CuAl2-type Zr2Rh, neutral Zr-on-Rh antisite (Zr(Rh)), in the rhodium-rich limit, using a cell of 24 atoms; DFT-r2SCAN; formation energy E_f 3.94 eV
B1 AgCl; DFT-r2SCAN; crystal density 5.58 g cm⁻³; energy relative to the most stable decomposition products -160 meV atom⁻¹; cohesive energy 2.73 eV/atom; vs measured: density = 5.56 g/cm³ (cerargyrite, given as specific gravity), cohesive energy = 533.3 kJ/mol, or 2.7636 eV per atom (enthalpy of atomisation at 298.15 K)
ordered Ge0.75Si0.25 in No. 156, (0001) plane strained biaxially by -1.5%; DFT-PBE; theoretical Eg 0.20 eV
LaH in Fm-3m; r2SCAN+rVV10; magnetization M 0.00 Bohr magnetons per atom
fluorite-type HgF2, under 6 GPa; DFT-PBEsol; electron effective mass 0.27 m₀
LaBiIrO6 in P3; DFT-r2SCAN; magnetization M 0.00 Bohr magnetons per atom
hcp Ag; DFT-PBEsol; phonon-limited basal-plane resistivity at 300 K 1.938 μΩ·cm; e-ph resistivity at 300 K (I ∥ c) 1.896 μΩ·cm; dimensionless electron–phonon coupling λel-ph 0.140; mean free path of electrons at 300 K 45.22 nm; vs measured: Ag (Fm-3m): resistivity = 1.59 μΩ cm (bulk), electron–phonon coupling constant = 0.1 (point-contact (transport-like) lambda, free-electron model, point-contact spectroscopy); Ag (cubic, Fm-3m): resistivity = 1.59 μΩ cm (293 K)
ordered In0.6Al0.4As0.4Sb0.6 in No. 160; DFT-PBE; lattice parameter along the a axis 4.436 Å; c 54.67 Å; crystal density 4.885 g cm⁻³; mean NN distance 2.683 Å